Simulation summary

With r²SCAN+U, we obtain for the (0001) facet of PtMnF6 [R-3, #148] (outermost layer half a layer of Mn, subsurface 3 F, from the bulk band edges) a surface ionization potential (IP) of 8.6 eV.